DFT results

According to HSE06, a neutral selenium-on-tin antisite defect (Se<sub>Sn</sub>) (site 2 of 2) in ordered Pb<sub>2</sub>SnSe<sub>2.5</sub>Te<sub>0.5</sub> (space group P3m1, No. 156) (36-atom simulation cell, with respect to the elemental phases) (remark: doubtful: it includes the strain energy of another functional's geometry) has a defect formation energy of 1.7 eV.